DFT results

With r2SCAN+rVV10, we obtain for triclinic NH4B6PO10(OH)4·H2O [P-1, #2] an average partial charge on nitrogen by Bader partitioning of -1.18 e, an average partial charge on hydrogen by Bader partitioning of 0.59 e, an average partial charge on boron by Bader partitioning of 2.44 e, an average partial charge on phosphorus by Bader partitioning of 3.92 e and an average partial charge on oxygen by Bader partitioning of -1.55 e.
With DFT (r2SCAN), we obtain for UFe5Sn [Pnma] an average partial charge on uranium by Bader partitioning of 1.21 e, an average partial charge on iron by Bader partitioning of -0.18 e and an average partial charge on tin by Bader partitioning of -0.29 e.